DFT results

crystal & symmetry & system & theory & largest magnetic moment on any atom calculated with r2SCAN+U+V [μB] \\
\hline
thallium cobalt trichloride & Pnma, no. 62 & element: Co & r2SCAN+U+V (U and V by linear response) & 2.73 \\
Cs3Fe2Cl9 & P-3m1, no. 164 & element: Fe & r2SCAN+U+V (U and V by linear response) & 4.04 \\
LiVN2F4 & I-4 & element: V & r2SCAN+U+V (U and V by linear response) & 1.41 \\
perovskite potassium vanadium trifluoride & - & element: V & r2SCAN+U+V (U and V by linear response) & 2.29 \\